C2PSeZr4 [P-6m2, No. 187] was studied in MACE-MPA-0 (machine-learned potential), where its Hill-averaged shear modulus GH equals 97.21 GPa, its Young's modulus (Voigt–Reuss–Hill average) equals 242.3 GPa, its C11 equals 272.1 GPa, its C12 equals 83.94 GPa, its C13 equals 108.5 GPa and its C33 equals 289.1 GPa.

SSeTe2W2 [P3m1, No. 156] was studied in rev-vdW-DF2, where its Hill-averaged shear modulus GH equals 35.73 GPa, its Young's modulus (Voigt–Reuss–Hill average) equals 85.53 GPa, its C11 equals 171.6 GPa, its C12 equals 31.85 GPa and its C13 equals 11.28 GPa.

Within MACE-MPA-0 (machine-learned potential), Zr8FeNiCo2 [P4212] (2 + 2 superlattice) is found to have a Hill-averaged shear modulus GH of 23.88 GPa, a Young's modulus (Voigt–Reuss–Hill average) of 67.13 GPa, a Poisson's ratio from the Hill-averaged bulk and shear moduli of 0.406, a speed of sound (longitudinal, polycrystalline) of 4.585 km/s, a polycrystalline shear wave velocity of 1.826 km/s and a Debye temperature from elastic wave velocities of 232.5 K.

Within MACE-MPA-0 (machine-learned potential), Cd2MoZn4 [I4/mmm, No. 139] is found to have a Hill-averaged shear modulus GH of 52.98 GPa, a Young's modulus (Voigt–Reuss–Hill average) of 137.2 GPa, a C11 of 188.9 GPa, a C12 of 55.15 GPa, a C13 of 89.01 GPa and a C33 of 159.3 GPa.

Within PET-MAD-S 1.6 (machine-learned potential), AlAsInSb [P4/mmm, No. 123] (on the lattice of InGaAsSb) is found to have a Hill-averaged shear modulus GH of 27.66 GPa, a Young's modulus (Voigt–Reuss–Hill average) of 72.00 GPa, a C11 of 101.2 GPa, a C12 of 61.28 GPa, a C13 of 24.39 GPa and a C33 of 122.2 GPa.

Within PET-OMat-S (machine-learned potential), Ag3LaZn [Cm, No. 8] is found to have a Hill-averaged shear modulus GH of 13.47 GPa, a Young's modulus (Voigt–Reuss–Hill average) of 37.75 GPa, a Poisson's ratio from the Hill-averaged bulk and shear moduli of 0.402, a speed of sound (longitudinal, polycrystalline) of 3.192 km/s, a polycrystalline shear wave velocity of 1.294 km/s and a Debye temperature from elastic wave velocities of 156.1 K.

InGaAl5Sb7 [R3m] was studied in PET-OMAD-S (machine-learned potential), where its Hill-averaged shear modulus GH equals 26.92 GPa, its Young's modulus (Voigt–Reuss–Hill average) equals 68.18 GPa, its C11 equals 90.08 GPa, its C12 equals 30.90 GPa, its C13 equals 25.06 GPa and its C33 equals 95.84 GPa.

Within SevenNet-l3i5 (machine-learned potential), K6AsBi [P-6m2] is found to have a Hill-averaged shear modulus GH of 4.44 GPa, a Young's modulus (Voigt–Reuss–Hill average) of 11.80 GPa, a C11 of 19.59 GPa, a C12 of 14.51 GPa, a C13 of 2.83 GPa and a C33 of 24.29 GPa.

Pd4SrZn [Cmmm, No. 65] was studied in SevenNet-l3i5 (machine-learned potential), where its Hill-averaged shear modulus GH equals 35.45 GPa, its Young's modulus (Voigt–Reuss–Hill average) equals 94.95 GPa, its frequency of the highest optical mode at Γ in the computed cell equals 224.0 cm⁻¹, its Poisson's ratio from the Hill-averaged bulk and shear moduli equals 0.339, its speed of sound (longitudinal, polycrystalline) equals 4.147 km/s and its polycrystalline shear wave velocity equals 2.045 km/s.

SrYIr4 [F-43m] was studied in PET-OMat-S (machine-learned potential), where its Hill-averaged shear modulus GH equals 57.66 GPa, its Young's modulus (Voigt–Reuss–Hill average) equals 155.2 GPa, its C11 equals 231.1 GPa, its C12 equals 136.5 GPa, its C44 equals 65.82 GPa and its Poisson's ratio from the Hill-averaged bulk and shear moduli equals 0.346.

Within PET-MAD-S 1.6 (machine-learned potential), LiAgAl2S4 [I-4] is found to have a Hill-averaged shear modulus GH of 21.96 GPa, a Young's modulus (Voigt–Reuss–Hill average) of 58.07 GPa, a C11 of 74.52 GPa, a C12 of 41.04 GPa, a C13 of 46.90 GPa and a C33 of 71.68 GPa.

Al2O4Sr [Fd-3m, No. 227] was studied in PET-MAD-S 1.6+D3(BJ) (machine-learned potential), where its Hill-averaged shear modulus GH equals 34.41 GPa, its Young's modulus (Voigt–Reuss–Hill average) equals 96.44 GPa, its C11 equals 179.2 GPa, its C12 equals 154.1 GPa, its C44 equals 65.71 GPa and its Poisson's ratio from the Hill-averaged bulk and shear moduli equals 0.401.

Within SevenNet-0 (machine-learned potential), C2KO2Rb [Cmcm, No. 63] is found to have a Hill-averaged shear modulus GH of 10.50 GPa, a Young's modulus (Voigt–Reuss–Hill average) of 26.07 GPa, a frequency of the highest optical mode at Γ in the computed cell of 2285 cm⁻¹, a Poisson's ratio from the Hill-averaged bulk and shear moduli of 0.241, a speed of sound (longitudinal, polycrystalline) of 3.645 km/s and a polycrystalline shear wave velocity of 2.129 km/s.

Au2Bi3 [P63/mmc, No. 194] was studied in PET-OMat-S (machine-learned potential), where its Hill-averaged shear modulus GH equals 9.16 GPa, its Young's modulus (Voigt–Reuss–Hill average) equals 26.36 GPa, its C11 equals 80.57 GPa, its C12 equals 69.10 GPa, its C13 equals 67.38 GPa and its C33 equals 80.34 GPa.